Calculated properties

ordered MgSe0.5S0.5 (space group R-3m, #166), Mg vacancy
functional: r2SCAN with HSE06 band edges
(1-/2-) thermodynamic transition level above the valence band edge: 0.72 eV
(1-/2-) thermodynamic transition level below the conduction band edge: 2.17 eV

K2Cd(SeO3)2 (space group R-3m), interstitial H
functional: HSE
(1+/1-) thermodynamic transition level above the valence band edge: 3.46 eV
(1+/1-) thermodynamic transition level below the conduction band edge: 2.01 eV

InSbS3 (space group Pnma, #62), S-on-In antisite defect
functional: HSE
(1+/1-) thermodynamic transition level above the valence band edge: 1.45 eV
(1+/1-) thermodynamic transition level below the conduction band edge: 0.70 eV

K2GeAs2 (space group Ibam, #72), Ge vacancy
functional: HSE
(2+/1+) thermodynamic transition level above the valence band edge: 0.16 eV
(2+/1+) thermodynamic transition level below the conduction band edge: 1.41 eV
(1+/0) thermodynamic transition level above the valence band edge: 0.43 eV
(1+/0) thermodynamic transition level below the conduction band edge: 1.15 eV